Simulation summary

- EuPt4Hg (F-43m): r²SCAN E_f -0.69 eV/atom